DFT results

K0.5Ag0.5TaO3/KTaO3 heterostructure, (001) orientation, at the in-plane lattice constant of K0.5Ag0.5TaO3 by a dielectric-dependent hybrid + SOC (remark: this method failed a lab check: barrier for electrons) => CBO (KTaO3 − K0.5Ag0.5TaO3) -0.083 eV
NdOs4B4 in P42/n by r2SCAN meta-GGA => average atomic basin volume of neodymium from Bader analysis 17.9 Å³, average atomic basin volume of osmium from Bader analysis 16.4 Å³, average atomic basin volume of boron from Bader analysis 7.9 Å³
HMgPuSn in #129 by r2SCAN meta-GGA => net magnetic moment μ 0.00 μB/atom
Cd3Mg2S3Se2 in #160, +3% equibiaxial strain in (0001), other strain components zero by DFT (PBEsol) => lowest zone-centre optic mode frequency (negative when imaginary) 29.70 cm-1
La3CS2 in Fddd by r2SCAN meta-GGA => ρλ along the worst axis 35.3 ×10⁻¹⁶ Ω m²
Ag2SbScSe4 in #40 by r2SCAN meta-GGA => enthalpy of formation -0.58 eV atom⁻¹
ScPd6Au5 in Immm by r2SCAN meta-GGA => Sc 3d PDOS at EF (states/eV/Sc atom) 0.25, Pd 4d PDOS at EF (states/eV/Pd atom) 0.21, Au 5d PDOS at EF (states/eV/Au atom) 0.094
O4PTa in #8 by DD-PBE0 => calculated Eg 3.37 eV